Calculated properties

compound, space group, method, remark, result
ScMn₂ Laves phase, -, rVV10, in its own antiferromagnetic order, magnetic moment 0.00 μB/formula unit
La3VO7, Cm, r2SCAN meta-GGA, -, net magnetic moment 0.00 μB per formula unit
monoclinic Tl₃Fe₂Br₂Cl₇, Cm, r²SCAN+U+rVV10, -, total magnetic moment 0.00 μB/formula unit
monoclinic La₂Mn₃Ir₃Ge₄, P2/m, r2SCAN meta-GGA, another spin order may be lower, total magnetic moment per formula unit 8.17 μB
orthorhombic Mn₂Rh₄NiPd, Cmmm, GGA-PBEsol, another spin order may be lower, magnetic moment 5.95 μB per formula unit
rhombohedral Hf₃Ta₄Mo₄Re, R3m, r2SCAN meta-GGA, -, magnetic moment 0.00 μB per formula unit
rhombohedral LaEuHf₃N₅, R3m, r2SCAN meta-GGA, the magnetic order is undecided, net magnetic moment 6.89 μB/formula unit
Fe2Pd6Zn, Fmmm, r2SCAN meta-GGA, -, magnetic moment 0.00 μB/formula unit
triclinic Hg₄O₃Br, P1̄, r²SCAN+rVV10, -, total spin moment per formula unit 0.00 μB
monteponite (CdO), -, GGA-PBE, -, net magnetic moment 0.00 μB per formula unit
tetragonal LaCoBN, P4/nmm, r2SCAN meta-GGA, -, total magnetic moment 0.00 μB per formula unit
trigonal Ca₉Ge, P3̄1m, r2SCAN meta-GGA, -, net magnetic moment 2.09 μB per formula unit
cubic PtCdIn, F4̄3m, r2SCAN meta-GGA, -, net magnetic moment 0.00 μB per formula unit
μ-W₆Co₇, -, GGA-PBE, -, total spin moment per formula unit 1.92 μB
HfNbSe4, P63/mmc, r²SCAN+rVV10, the magnetic order is undecided, total magnetic moment per formula unit 0.88 μB
orthorhombic Nb₃HfV₂GeSi₂, Amm2, r2SCAN meta-GGA, another spin order may be lower, magnetic moment 2.83 μB/formula unit